Computed values

When orthorhombic SnClF (Pnma) is calculated with the Bethe-Salpeter equation (on r²SCAN's bands), the total oscillator strength of the first bright exciton is 0.63 per nm³, the height of the lowest singlet exciton above the lowest triplet is 688.3 meV, the binding energy of the lowest singlet exciton by the Bethe-Salpeter equation is 0.471 eV and the height of the first bright exciton above the lowest singlet is 0.000 meV. When rhombohedral Sc2H3Cl2 (R-3m) is calculated with r²SCAN+rVV10, the net magnetic moment is 0.00 μB/atom. We ran r2SCAN meta-GGA on zinc-blende GaN (F-43m) and found that its net magnetic moment is 0.00 μB/atom. We ran RPBE on tetragonal Pt2Si (I4/mmm) (6 GPa) and found that its density of states within about 0.2 eV of the Fermi level is 0.254 states/eV per atom and its mean Fermi velocity is 10.38 10⁵ m/s.